- ScNb2Rh9 [P4/mmm]: r2SCAN wavelength (dip in reflectance) 500 nm, reflectance (dip in reflectance) 57 %
- Hg2Cd [I4/mmm]: r2SCAN wavelength (dip in reflectance) 480 nm, reflectance (dip in reflectance) 63 %
- ScAu4In [Cmmm]: r2SCAN wavelength (dip in reflectance) 700 nm, reflectance (dip in reflectance) 52 %
- LaScAg2 [P4/mmm]: r2SCAN wavelength (dip in reflectance) 540 nm, reflectance (dip in reflectance) 47 %
- HfRh8 [I4/mmm]: r2SCAN wavelength (dip in reflectance) 420 nm, reflectance (dip in reflectance) 62 %
- CaRu2Al2B [P4/mmm]: r2SCAN wavelength (dip in reflectance) 530 nm, reflectance (dip in reflectance) 33 %
- RhBi [Pnma]: r2SCAN wavelength (dip in reflectance) 460 nm, reflectance (dip in reflectance) 47 %
- Ca4CuGa [I422]: r2SCAN wavelength (dip in reflectance) 720 nm, reflectance (dip in reflectance) 70 %
- NiRuSi2 [P2_1]: r2SCAN wavelength (dip in reflectance) 720 nm, reflectance (dip in reflectance) 42 %
- Ca2IrAl3 [R-3m]: r2SCAN wavelength (dip in reflectance) 410 nm, reflectance (dip in reflectance) 44 %
- MgRuPtGa [Pmmm]: r2SCAN wavelength (dip in reflectance) 660 nm, reflectance (dip in reflectance) 49 %
- YPt4Ge12 [Im-3]: r2SCAN wavelength (dip in reflectance) 600 nm, reflectance (dip in reflectance) 45 %